First-principles data

compound & space group & method & result \\
\hline
Cs3RbCr2Br9 & P-3m1 & r2SCAN+U+rVV10 & electron density of states mass 1.3 m_e; effective density of conduction states at 300 K 3.9e+19 per cm³; distance to the next conduction band of its spin 0.06 eV; distance to the conduction bottom of the other spin 2.31 eV; hole mass 1.5 m_e; hole density of states mass 2.1 m_e \\
Ba$_2$Ir$_3$O$_8$ & C2/m, #12 & r2SCAN meta-GGA & electron density of states mass 7.3 m_e; effective density of conduction states at 300 K 4.9e+20 per cm³; distance to the next conduction band of its spin 0.05 eV; hole mass 3.1 m_e; hole density of states mass 4.6 m_e; effective density of valence states at 300 K 2.5e+20 per cm³ \\
Ba2AlRuO6 & R-3m & r2SCAN meta-GGA & electron density of states mass 7.7 m_e; effective density of conduction states at 300 K 5.4e+20 per cm³; distance to the next conduction band of its spin 0.08 eV; hole mass 5.5 m_e; hole density of states mass 8.4 m_e; effective density of valence states at 300 K 6.1e+20 per cm³ \\
FrMo$_3$O$_8$ & P$\bar{3}$m1, #164 & r2SCAN+U & electron density of states mass 4.9 m_e; effective density of conduction states at 300 K 2.7e+20 per cm³; distance to the next conduction band of its spin 0.09 eV; hole mass 2.9 m_e; hole density of states mass 7.0 m_e; effective density of valence states at 300 K 4.6e+20 per cm³ \\